## MnTl2Te2 (space group Ibam, no. 72)
r2SCAN+rVV10 results
cell volume V: 664.0 Å³
number of formula units Z: 4
volume per atom: 33.20 Å³

## Nb5Ga3 (space group I4/mcm)
MS2 results
unit-cell volume (Z = 4): 531.2 Å³

## Na3LiC4N4 (space group Pm)
DFT (PBEsol) results
unit cell volume (12 atoms): 287.8 Å³

## Lu3Se2SF3 (space group R32, no. 155)
DFT (PBEsol) results
unit cell volume (hexagonal axes, Z = 3): 445.0 Å³
volume per atom: 16.48 Å³

## tetragonal SrTiO3 (space group I4/mcm)
DFT-LDA results
cell volume V: 229.8 Å³
number of atoms in the cell: 20

## MnSbS (space group P21/c, no. 14)
DFT (PBE) results
volume of the conventional unit cell: 211.3 Å³
number of formula units Z: 4

## Co2MgO3 (space group Cmc21, no. 36)
DFT (PBE) results
unit cell volume (Z = 4): 278.1 Å³
volume per atom: 11.59 Å³

## Zr4CdBa3O12 (space group R3, no. 146)
r2SCAN meta-GGA results
volume of the unit cell (hexagonal axes): 861.6 Å³
number of formula units Z: 3

## PtLu2Te2 (space group R-3m, no. 166)
r2SCAN+rVV10 results
cell volume (hexagonal axes): 437.7 Å³
number of atoms in the cell: 15

## BiAuLi2 (space group F-43m, no. 216)
r2SCAN+rVV10 results
unit cell volume: 301.6 Å³
number of atoms in the cell: 16

## Ga2Te4S (space group C2/m)
HSE06+D3(BJ) results
unit cell volume (Z = 2): 382.5 Å³
volume per atom: 27.32 Å³

## GaPdMn (space group P63/mmc, no. 194)
r2SCAN meta-GGA results
cell volume: 89.64 Å³
number of formula units Z: 2

## C4H6N2O2Ge (space group Pmmn)
r2SCAN+D3(BJ) results
volume of the unit cell: 329.8 Å³
number of atoms in the cell: 30
volume per atom: 10.99 Å³

## FeRuBi2O6 (space group Pmm2, no. 25)
PET-OMat-S (machine-learned potential) results
unit-cell volume: 146.7 Å³
number of atoms in the cell: 10

## Ga5AlAs4Bi2 (space group P3m1, no. 156)
r2SCAN meta-GGA results
unit-cell volume: 308.2 Å³
number of formula units Z: 1

## Ga2Cu3Pd4 (space group I4/mmm, no. 139)
r2SCAN meta-GGA results
unit cell volume (Z = 2): 242.8 Å³
volume per atom: 13.49 Å³

## Mn3PdAs (space group P-4m2)
r2SCAN meta-GGA results
cell volume V (Z = 1): 99.52 Å³

## ZrPd6In (space group P4/mmm)
DFT (PBEsol) results
cell volume (Z = 1): 125.2 Å³
volume per atom: 15.64 Å³

## KCuO2 (space group Cmcm)
r2SCAN+rVV10 results
unit cell volume (16 atoms): 268.2 Å³
volume per atom: 16.76 Å³

## Ag2Rb2SeTe (space group P-6m2, no. 187)
r2SCAN+SOC results
cell volume: 192.8 Å³
number of formula units Z: 1

## WCo3La4O12 (space group P21/c, no. 14)
r2SCAN+U results
cell volume V: 512.4 Å³
number of atoms in the cell: 40

## fluorite-type nickel disilicide
GFN1-xTB (tight binding) results
unit cell volume: 179.6 Å³
number of atoms in the cell: 12

## InHg2AgTe4 (space group I-42m, no. 121)
r2SCAN meta-GGA results
unit cell volume: 556.6 Å³
number of atoms in the cell: 16

## AlPtPd2 (space group C2/m)
HISS results
unit cell volume (8 atoms): 115.6 Å³

## Ga5IrNb (space group P4/mmm, no. 123)
PET-OMat-S (machine-learned potential) results
volume of the conventional unit cell: 118.4 Å³
number of formula units Z: 1
volume per atom: 16.92 Å³

## zinc metagermanate ilmenite
HSE06 hybrid DFT results
unit cell volume (hexagonal axes): 296.4 Å³
number of formula units Z: 6

## CdI2-type magnesium diiodide
PET-OMat-S+D3(BJ) (machine-learned potential) results
volume of the conventional unit cell (3 atoms): 100.4 Å³
volume per atom: 33.46 Å³

## TiSi3C4 (space group P3m1, no. 156)
DFT (PBEsol) results
unit cell volume: 87.56 Å³
number of formula units Z: 1

## Ba2Pt6AlP (space group R-3m)
r2SCAN meta-GGA results
cell volume V (hexagonal axes): 632.5 Å³
number of formula units Z: 3
volume per atom: 21.08 Å³

## Ni8Fe3 (space group C2/m, no. 12)
r2SCAN meta-GGA results
conventional cell volume (Z = 2): 238.7 Å³

## LaY2O4I (space group P4/mmm)
HSE06 hybrid DFT results
cell volume V: 153.1 Å³
number of formula units Z: 1
volume per atom: 19.14 Å³

## CaAg2US4 (space group Cm)
r2SCAN meta-GGA results
unit cell volume: 713.9 Å³
number of atoms in the cell: 32